First-principles data

Formula, Symmetry, Functional, Average volume per atom [Å³/atom]
La2IBr2, C2/m, r2SCAN+rVV10, 35.7
SnMnLaF, "P4/nmm, #129", r2SCAN+rVV10, 20.8